First-principles data

Within r²SCAN+rVV10, the (21-30) facet of B4 MgSe (terminated by MgSe over MgSe) is found to have a tensile surface stress averaged over directions of 0.2 N/m.